DFT results

GaFe₈Ti₃ in R3m, no. 160 was studied in DFT-r2SCAN, where its minimum Fe–Fe interatomic distance equals 2.39 angstrom, its minimum Ti–Fe interatomic distance equals 2.79 angstrom and its minimum Fe–Ga interatomic distance equals 2.81 angstrom. PdCoLaSb₂ in P4/nmm, no. 129 was studied in DFT-r2SCAN, where its minimum Co–Sb interatomic distance equals 2.49 angstrom, its minimum Pd–Sb interatomic distance equals 2.72 angstrom and its minimum La–Sb interatomic distance equals 3.39 angstrom. MnZn₃O₄ in Pmn2₁, no. 31 was studied in r2SCAN+U, where its minimum Zn–O interatomic distance equals 1.96 angstrom and its minimum Mn–O interatomic distance equals 2.05 angstrom. Within r2SCAN+rVV10, In₂Rb₂Sb₃ in P2₁/c, no. 14 is found to have a minimum In–Sb interatomic distance of 2.82 angstrom, a minimum Rb–Sb interatomic distance of 3.54 angstrom and a minimum Rb–In interatomic distance of 3.60 angstrom. Cs₂SCl₄ in I4/mmm, no. 139 was studied in r2SCAN+rVV10, where its minimum S–Cl interatomic distance equals 2.37 angstrom and its minimum Cs–Cl interatomic distance equals 3.50 angstrom. Cs2PuO5 in P4/mmm was studied in r2SCAN+rVV10, where its minimum Pu–O interatomic distance equals 1.87 angstrom and its minimum Cs–O interatomic distance equals 3.20 angstrom. Within DFT-r2SCAN, HfVGe in P4/nmm is found to have a minimum V–Ge interatomic distance of 2.59 angstrom and a minimum Hf–Ge interatomic distance of 2.73 angstrom. ordered Rb₁.₅Na₀.₅AgH₃ in P-3m1, no. 164 was studied in DFT-r2SCAN, where its minimum Ag–H interatomic distance equals 1.78 angstrom, its minimum Na–H interatomic distance equals 2.45 angstrom and its minimum Rb–H interatomic distance equals 2.82 angstrom. Co₄HfB in P6/mmm, no. 191 was studied in DFT-r2SCAN, where its minimum Co–B interatomic distance equals 2.02 angstrom, its minimum Co–Co interatomic distance equals 2.38 angstrom, its minimum Hf–B interatomic distance equals 2.78 angstrom and its minimum Hf–Co interatomic distance equals 2.78 angstrom. Be₂PtCo in Fm-3m, no. 225 was studied in DFT-r2SCAN, where its minimum Co–Be interatomic distance equals 2.35 angstrom and its minimum Pt–Be interatomic distance equals 2.35 angstrom. Au₆SrGe₂ in P4/mmm, no. 123 was studied in DFT-r2SCAN, where its minimum Ge–Ge interatomic distance equals 2.55 angstrom, its minimum Au–Ge interatomic distance equals 2.58 angstrom, its minimum Au–Au interatomic distance equals 2.90 angstrom and its minimum Sr–Au interatomic distance equals 3.36 angstrom. Within DFT-r2SCAN, MnSn2 in Fddd is found to have a minimum Mn–Sn interatomic distance of 2.79 angstrom. IrRu₁₁Ba₂₀O₄₈ in Pm, no. 6 was studied in DFT-r2SCAN, where its minimum Ru–O interatomic distance equals 1.87 angstrom, its minimum Ir–O interatomic distance equals 2.01 angstrom and its minimum Ba–O interatomic distance equals 2.55 angstrom. C15 TbMn2 in Fd-3m was studied in DFT-r2SCAN, where its minimum Mn–Mn interatomic distance equals 2.77 angstrom and its minimum Tb–Mn interatomic distance equals 3.25 angstrom. Within DFT-r2SCAN, Fe7GaAl4 in P-3m1 is found to have a minimum Fe–Fe interatomic distance of 2.42 angstrom, a minimum Fe–Al interatomic distance of 2.49 angstrom and a minimum Fe–Ga interatomic distance of 2.50 angstrom. Rh₃La₂Ge in R-3m, no. 166 was studied in DFT-r2SCAN, where its minimum Rh–Ge interatomic distance equals 2.60 angstrom and its minimum La–Rh interatomic distance equals 2.93 angstrom. Within DFT-r2SCAN, Ca₆K₂Si₄O₁₅ in P2/c, no. 13 is found to have a minimum Si–O interatomic distance of 1.59 angstrom, a minimum Ca–O interatomic distance of 2.24 angstrom and a minimum K–O interatomic distance of 2.71 angstrom. Within DFT-r2SCAN, Rb3CuO3 in P-1 is found to have a minimum Cu–O interatomic distance of 1.83 angstrom and a minimum Rb–O interatomic distance of 2.71 angstrom. ThAg₂Na₂Se₄ in C2/m, no. 12 was studied in r2SCAN+rVV10, where its minimum Ag–Se interatomic distance equals 2.64 angstrom, its minimum Th–Se interatomic distance equals 2.93 angstrom and its minimum Na–Se interatomic distance equals 2.98 angstrom. Gd₂CaB₁₀O₁₉ in C2, no. 5 was studied in DFT-r2SCAN, where its minimum B–O interatomic distance equals 1.34 angstrom, its minimum Gd–O interatomic distance equals 2.18 angstrom and its minimum Ca–O interatomic distance equals 2.31 angstrom. C4H6CoN14 in P-1 was studied in r2SCAN+rVV10, where its minimum C–H interatomic distance equals 1.08 angstrom, its minimum N–N interatomic distance equals 1.17 angstrom, its minimum C–N interatomic distance equals 1.32 angstrom and its minimum Co–N interatomic distance equals 2.08 angstrom. Within DFT-r2SCAN, Al₃Pt₄ScLa₂ in P-4m2, no. 115 is found to have a minimum Pt–Al interatomic distance of 2.52 angstrom, a minimum Sc–Pt interatomic distance of 2.67 angstrom and a minimum La–Pt interatomic distance of 3.32 angstrom. Rb₅CuO₅C in Pmm2, no. 25 was studied in DFT-r2SCAN, where its minimum C–O interatomic distance equals 1.30 angstrom, its minimum Cu–O interatomic distance equals 1.79 angstrom and its minimum Rb–O interatomic distance equals 2.74 angstrom. Within DFT-r2SCAN, Au₁₂Cu₃Mn in P4/mmm, no. 123 is found to have a minimum Cu–Au interatomic distance of 2.82 angstrom, a minimum Au–Au interatomic distance of 2.83 angstrom and a minimum Mn–Au interatomic distance of 2.86 angstrom.